{"formula": "CoNb₃S₆", "sg": "P6₃22", "xc": "PET-OMat-S (machine-learned potential)", "cell volume (Z = 2) [Å³]": 341.7}
{"formula": "Ni₃AuC", "sg": "R3̄m", "xc": "optPBE-vdW", "conventional cell volume (hexagonal axes, 15 atoms) [Å³]": 172.9}
{"formula": "Tc₃Sn", "sg": "Pmmn", "xc": "r2SCAN", "unit cell volume [Å³]": 125.1, "number of atoms in the cell": 8, "volume per atom [Å³]": 15.64}
{"formula": "PdPt₄Ni₃", "sg": "I4/mmm", "xc": "r2SCAN", "cell volume [Å³]": 218.6, "number of formula units Z": 2}